Within r²SCAN, Al0.5La0.5O0.91N0.39/4H-SiC (remark: a learned potential made the glass) is found to have a density of the insulating layer of 4.84 g cm⁻³ and an electronic contribution to the insulator's dielectric constant of 4.09.

Within r²SCAN, amorphous Tm0.9Ta0.1O1.6 on GaN (remark: a learned potential made the glass) is found to have a density of the insulating layer of 8.901 g cm⁻³ and an electronic contribution to the insulator's dielectric constant of 3.773.